GGA-PBE gives CaO·H2O in Pnma a net magnetic moment of 0.00 μB per atom.
r²SCAN gives K3Ba3Bi2Sb in Imm2 a net magnetic moment of 0.00 μB per atom.
HSE predicts that K2TiF6 in P6_3mc has a net magnetic moment of 0.00 μB per atom.
r2SCAN+rVV10 gives SnBr2 in Fm-3m a net magnetic moment of 0.00 μB per atom.